Computed values

r2SCAN+rVV10 with HSE06 band edges gives the BaMgF₄(010) (Cmc2₁)/MgSiAs₂(101) (I-42d) interface a valence band discontinuity ΔEv (positive if higher in BaMgF₄) of -5.25 eV and a conduction band discontinuity ΔEc (positive if higher in BaMgF₄) of 2.46 eV.

r2SCAN+rVV10 with HSE06 band edges gives the SrWO₄(001) (I4₁/a)/SrBi₂Ta₂O₉(100) (Cmc2₁) interface a valence band discontinuity ΔEv (positive if higher in SrWO₄) of -0.610 eV and a conduction band discontinuity ΔEc (positive if higher in SrWO₄) of 1.60 eV.

r2SCAN+rVV10 with HSE06 band edges predicts that Fm-3m K2O(111) on P-3m1 Sm2O2Se(01-11) (remark: 4f levels left out) has a valence band discontinuity ΔEv (positive if higher in K₂O) of 1.72 eV and a conduction band discontinuity ΔEc (positive if higher in K₂O) of 1.96 eV.

r2SCAN+rVV10 with HSE06 band edges predicts that the CrN(100) (Fm-3m)/Ba₃In₂O₆(001) (I4/mmm) interface has a valence band discontinuity ΔEv (positive if higher in CrN) of 1.20 eV and a conduction band discontinuity ΔEc (positive if higher in CrN) of 0.70 eV.

r2SCAN+rVV10 with HSE06 band edges gives the PbSe(110) (Fm-3m)/GaN(110) (F-43m) interface a valence band discontinuity ΔEv (positive if higher in PbSe) of 1.55 eV.

r2SCAN+rVV10 with HSE06 band edges predicts that the SrF₂(110) (Fm-3m)/BaSrTi₂O₆(100) (I4mm) [perovskite (110)] interface has a valence band discontinuity ΔEv (positive if higher in SrF₂) of -3.01 eV and a conduction band discontinuity ΔEc (positive if higher in SrF₂) of 2.75 eV.

r2SCAN+rVV10 with HSE06 band edges predicts that F-43m LiAlGe(110) on P63/m Ba4Ta2O9(10-10) has a valence band discontinuity ΔEv (positive if higher in LiAlGe) of 3.38 eV and a conduction band discontinuity ΔEc (positive if higher in LiAlGe) of -1.89 eV.

r2SCAN+rVV10 with HSE06 band edges gives the Cu₂MgSiS₄(010) (Pmn2₁)/TiO₂(100) (P4₂/mnm) interface a valence band discontinuity ΔEv (positive if higher in Cu₂MgSiS₄) of 2.20 eV and a conduction band discontinuity ΔEc (positive if higher in Cu₂MgSiS₄) of 1.94 eV.

r2SCAN+rVV10 with HSE06 band edges gives the Au₂O₃(100) (Fdd2)/WSe₂(0001) (P6₃/mmc) interface a valence band discontinuity ΔEv (positive if higher in Au₂O₃) of -1.47 eV and a conduction band discontinuity ΔEc (positive if higher in Au₂O₃) of -0.380 eV.

r2SCAN+rVV10 with HSE06 band edges gives Fm-3m NaI(110) on P212121 Ag2GeO3(011), fit 2 a valence band discontinuity ΔEv (positive if higher in NaI) of -0.118 eV and a conduction band discontinuity ΔEc (positive if higher in NaI) of 3.11 eV.

r2SCAN+rVV10 with HSE06 band edges gives the Mg₂Sn(110) (Fm-3m)/CdTe(110) (F-43m) interface a valence band discontinuity ΔEv (positive if higher in Mg₂Sn) of 1.54 eV and a conduction band discontinuity ΔEc (positive if higher in Mg₂Sn) of 0.289 eV.

r2SCAN+rVV10 with HSE06 band edges predicts that the SmSF(001) (P4/nmm)/MoS₂(0001) (R3m) interface (remark: 4f levels left out) has a valence band discontinuity ΔEv (positive if higher in SmSF) of -1.52 eV and a conduction band discontinuity ΔEc (positive if higher in SmSF) of -0.894 eV.

r2SCAN+rVV10 with HSE06 band edges gives the SnO(001) (P4/nmm)/Zr₂N₂S(0001) (P6₃/mmc) interface a valence band discontinuity ΔEv (positive if higher in SnO) of 1.04 eV and a conduction band discontinuity ΔEc (positive if higher in SnO) of -0.15 eV.

r2SCAN+rVV10 with HSE06 band edges gives the YN(100) (Fm-3m)/PrN(100) (Fm-3m) interface (remark: 4f levels left out) a valence band discontinuity ΔEv (positive if higher in YN) of 0.403 eV and a conduction band discontinuity ΔEc (positive if higher in YN) of 1.05 eV.

r2SCAN+rVV10 with HSE06 band edges predicts that the InPO₄(011) (Cmcm)/Fe₂O₃(01-12) (R-3c) interface has a valence band discontinuity ΔEv (positive if higher in InPO₄) of -1.18 eV and a conduction band discontinuity ΔEc (positive if higher in InPO₄) of -0.10 eV.

r2SCAN+rVV10 with HSE06 band edges predicts that R-3m CuInO2(11-20) on P4mm BaTiO3(110) has a valence band discontinuity ΔEv (positive if higher in CuInO₂) of 2.18 eV and a conduction band discontinuity ΔEc (positive if higher in CuInO₂) of 0.586 eV.

r2SCAN+rVV10 with HSE06 band edges gives the CdS(11-20) (P6₃mc)/SnSb₂Te₄(0001) (R-3m) interface a valence band discontinuity ΔEv (positive if higher in CdS) of -1.63 eV and a conduction band discontinuity ΔEc (positive if higher in CdS) of 0.34 eV.

r2SCAN+rVV10 with HSE06 band edges gives R3m InSe(0001) on P42/nmc ZrO2(101) a valence band discontinuity ΔEv (positive if higher in InSe) of 2.53 eV and a conduction band discontinuity ΔEc (positive if higher in InSe) of -2.04 eV.

HSE06 gives F-43m ZnSe(110) on P-4m2 AlGaAs2(112) [zincblende (110)], fit 2 (remark: not checked against measurements) a valence band discontinuity ΔEv (positive if higher in ZnSe) of -0.76 eV and a conduction band discontinuity ΔEc (positive if higher in ZnSe) of -0.18 eV.

r2SCAN+rVV10 with HSE06 band edges gives Fddd Ag2SO4(011) on F-43m VFeSb(110) a valence band discontinuity ΔEv (positive if higher in Ag₂SO₄) of -2.40 eV and a conduction band discontinuity ΔEc (positive if higher in Ag₂SO₄) of -0.680 eV.

r2SCAN+rVV10 with HSE06 band edges gives the Sr₂Si(100) (Pnma)/SiO₂(001) (I-42d) interface a valence band discontinuity ΔEv (positive if higher in Sr₂Si) of 6.71 eV and a conduction band discontinuity ΔEc (positive if higher in Sr₂Si) of -0.32 eV.

r2SCAN+rVV10 with HSE06 band edges gives P41212 SiO2(001) on Fm-3m PbSe(100) a valence band discontinuity ΔEv (positive if higher in SiO₂) of -3.76 eV.

r2SCAN+rVV10 predicts that F-43m ZnSe(110) on I-42d CuAlSe2(110) has a valence band discontinuity ΔEv (positive if higher in ZnSe) of -0.83 eV.

r2SCAN+rVV10 with HSE06 band edges predicts that Fm-3m Ar(110) on R-3 ZnSnF6(01-12) has a valence band discontinuity ΔEv (positive if higher in Ar) of 0.93 eV and a conduction band discontinuity ΔEc (positive if higher in Ar) of 5.02 eV.